Simulation summary

crystal & space group & method & result \\
\hline
Sc5Fe2Ag & I4/mcm & r²SCAN & mean Sc Bader volume 13.9 Å3; mean Fe Bader volume 27.9 Å3; mean Ag Bader volume 35.2 Å3 \\
In12Sn6Bi & R-3m, No. 166 & r²SCAN & mean In Bader volume 27.8 Å3; mean Sn Bader volume 29.8 Å3; mean Bi Bader volume 39.5 Å3 \\